r2SCAN+rVV10 run on FeHfNS2 (P3m1) finished: unit cell volume (Z = 8) = 655.6 Å³
PBEsol run on Zr₃Ta₂Al (#65) finished: unit cell volume (Z = 2) = 234.6 Å³, volume per atom = 19.55 Å³
r2SCAN run on YTaN₂ (#194) finished: unit cell volume (Z = 2) = 96.43 Å³
r2SCAN+D3(BJ) run on TiTe₂ (#186) finished: cell volume V (Z = 2) = 165.1 Å³, volume per atom = 27.51 Å³
PET-OMat-S (machine-learned potential) run on In₂Ni₂BiSb (#115) finished: unit cell volume (Z = 1) = 128.7 Å³
r2SCAN+D3(BJ) run on P₄SO₆ (#14) finished: unit cell volume (44 atoms) = 705.4 Å³
r2SCAN run on La₂ZnO₄ (#138) finished: unit cell volume (28 atoms) = 394.5 Å³
PBEsol run on B1 BeO finished: cell volume V = 47.48 Å³, number of atoms in the cell = 8
PBE run on Al2PAs (R3m) finished: cell volume V (hexagonal axes) = 265.9 Å³, number of formula units Z = 3
SevenNet-0 (machine-learned potential) run on TiNbCo₂ (#25) finished: volume of the unit cell = 55.58 Å³, number of formula units Z = 1
r2SCAN run on Ca₂MgAsSb (#36) finished: volume of the unit cell = 560.9 Å³, number of formula units Z = 4
PBEsol run on GaB₂P₃ (#156) finished: unit cell volume (Z = 1) = 84.82 Å³, volume per atom = 14.14 Å³
SCAN run on ZrGe (#63) finished: unit cell volume = 148.9 Å³, number of formula units Z = 4
r2SCAN+rVV10 run on In₂Nb₃Se₄S₂ (#187) finished: conventional cell volume = 239.6 Å³, number of formula units Z = 1
HSE06 run on SnPd₂SeS₂ (#12) (remark: doubtful: it relaxed to a cell whose proportions differ from the given one's by over 8%) finished: unit cell volume (24 atoms) = 539.7 Å³
r2SCAN run on In6N2P3As (Cm) finished: unit cell volume = 534.8 Å³, number of formula units Z = 2